Simulation summary

Compound, Symmetry, Theory, Result
Cs2CuBr4, Pnma, r²SCAN+rVV10, elastic constant (C11) 27.7 GPa; elastic constant (C12) 7.0 GPa; elastic constant (C13) 10.5 GPa; elastic constant (C22) 27.6 GPa; elastic constant (C23) 8.6 GPa; elastic constant (C33) 26.9 GPa
C20H22CdN8O6, P-1, r²SCAN+rVV10, elastic constant (C44) 10.6 GPa; elastic constant (C55) 10.2 GPa; elastic constant (C66) 8.2 GPa; elastic constant (C14) 0.9 GPa; elastic constant (C15) 4.5 GPa; elastic constant (C16) 3.8 GPa
ScCu2Ge2, I4/mmm, r²SCAN, elastic constant (C11) 175 GPa; elastic constant (C12) 73.6 GPa; elastic constant (C13) 83.0 GPa; elastic constant (C33) 211 GPa; elastic constant (C44) 63.6 GPa; elastic constant (C66) 43.5 GPa
HfZr2Ir2In3, Amm2, r²SCAN, elastic constant (C44) 57.6 GPa; elastic constant (C55) 79.8 GPa; elastic constant (C66) 83.4 GPa
Sr2AgAuO4, C2/m, r²SCAN, elastic constant (C46) 8.6 GPa
C8H13NO2, P21, r²SCAN+rVV10, elastic constant (C44) 9.6 GPa; elastic constant (C55) 6.1 GPa; elastic constant (C66) 3.0 GPa; elastic constant (C15) -2.0 GPa; elastic constant (C25) 1.8 GPa; elastic constant (C35) -0.7 GPa
La2Ru2Zn2C, C2/m, r²SCAN, elastic constant (C11) 142 GPa; elastic constant (C12) 58.9 GPa; elastic constant (C13) 55.2 GPa; elastic constant (C22) 127 GPa; elastic constant (C23) 78.3 GPa; elastic constant (C33) 115 GPa
BaSr2In2Sb4, C2/m, r²SCAN+rVV10, elastic constant (C11) 61.3 GPa; elastic constant (C12) 24.2 GPa; elastic constant (C13) 13.4 GPa; elastic constant (C22) 62.2 GPa; elastic constant (C23) 30.9 GPa; elastic constant (C33) 63.1 GPa